DFT (r2SCAN) run on IrSbP (space group P21/c), temperature: 1200, phases: crystal finished: AIMD crystal volume at 1200 K = 19.12 Å³ per atom